Calculated properties

1. Cu7Ga in Fm-3m, No. 225: r2SCAN bare conduction-electron plasma energy E_p 7.77 eV, lowest plasmon frequency 11.06 eV, negative of the ratio of the real to the imaginary part of the permittivity at 633 nm 1.7, percentage of solar radiation absorbed by an opaque slab 21 %, T_vis of a 10 nm film 40 %, mean interband ε″ (800–2500 nm) 30
2. BiAsO4 in P21/c, O vacancy, site 4e at 0.36 0.6 0.03: r²SCAN with HSE06 band edges ZPL energy for electron capture by the +2 charge state 2.49 eV, relaxation energy for electron capture in charge state +2 2.17 eV
3. Y3BiO7 in P-1, No. 2, interstitial Bi (Bi_i), reservoirs: phases into which the host would decompose: r²SCAN with HSE06 band edges (remark: further charges may be stable) defect formation energy at mid-gap 4.75 eV
4. Sr2ScTeO6 in R-3, No. 148: r2SCAN d_NN(Te–O) 2.04 Å, d_NN(Sc–O) 2.09 Å, d_NN(Sr–O) 2.54 Å
5. MnCr2Se4 in C2/m, No. 12: r2SCAN Δa/a (%) per 1% ΔV/V 0.45, percentage b-axis strain at 1% volumetric strain 0.25, Δc/c (%) per 1% ΔV/V 0.29
6. KAg2AcI6 in R-3, No. 148: r²SCAN+rVV10 3p orbital population per K atom (occupied states) 6.0, K 3p-band center vs. VBM (occupied states) -12.68 eV, 4d orbital population per Ag atom (occupied states) 9.9, Ag 4d-band center vs. VBM (occupied states) -2.30 eV, 6d orbital population per Ac atom (occupied states) 1.7, 5f orbital population per Ac atom (occupied states) 0.5
7. HfZrPdS6 in P1, No. 1, under biaxial strain of +1% in the (010) plane: r2SCAN (remark: doubtful) electron effective mass 0.59 m_e
8. scandium aluminate perovskite, H interstitial (H_i), Δμ at the growth limit of lowest defect ΔH_f: r²SCAN with HSE06 band edges charge-state +1 formation energy (E_F at the VB maximum) -1.36 eV, charge-state 0 formation energy (E_F at the VB maximum) 4.31 eV, charge-state -1 formation energy (E_F at the VB maximum) 8.08 eV
9. AgMnCrCl6 in P-31c, No. 163: HSE06 calculated minimum direct energy gap 2.88 eV
10. Cs4Au2SbAs in Amm2, No. 38: PET-OMat-S (machine-learned potential) G_VRH 4.00 GPa, VRH Young's modulus 10.91 GPa, Hill-averaged Poisson ratio 0.365, longitudinal sound speed in the polycrystalline material 1.829 km s⁻¹, shear sound speed (polycrystalline) 0.843 km s⁻¹, Debye temperature from elastic wave velocities 81.72 K
11. Zn2STe in Cm, Se substituting for Te (site 2 of 3), 1 in 9: r²SCAN+SOC (remark: doubtful: it includes the strain energy of another functional's geometry) energy of substitution -0.81 eV
12. WMo3Te4Se4 in P3m1: HSE06 calculated minimum direct energy gap 0.76 eV, calculated fundamental gap including spin–orbit effects 0.62 eV, calculated direct band gap with SOC 0.62 eV